| Compound | Space group | Theory | Valence spin splitting [meV] | Valence spin splitting coefficient α [eV Å] | Conduction spin splitting [meV] | Conduction spin splitting coefficient α [eV Å] |
|---|---|---|---|---|---|---|
| Sn<sub>2</sub>Cd<sub>2</sub>RbCs<sub>3</sub> | Pm | r2SCAN+SOC | 3 | 0.08 | 0.00 | 0.08 |